First-principles data

## CuP10 (P-1, No. 2), (-111) surface, P-terminated, with 2 Cu beneath
r2SCAN+rVV10 results
vertical relaxation of surface phosphorus (negative towards the centre of the slab): 0.07 Å

## SrCo(CO3)2 (P-1, No. 2), (1-11) surface, O-terminated, with O and SrCoC2O2 beneath
r2SCAN+U results
vertical relaxation of surface oxygen (negative towards the centre of the slab): -0.15 Å

## SrRuF6 (P-1, No. 2), (10-1) surface, F-terminated, with F and F beneath
r2SCAN results
vertical relaxation of surface fluorine (negative towards the centre of the slab): -0.12 Å

## NbRu2Ir (P4/mmm, No. 123), (111) surface, NbRu2Ir-terminated, with NbRu2Ir beneath
r2SCAN results
vertical relaxation of surface niobium (negative towards the centre of the slab): -0.12 Å
vertical relaxation of surface ruthenium (negative towards the centre of the slab): -0.07 Å
vertical relaxation of surface iridium (negative towards the centre of the slab): -0.07 Å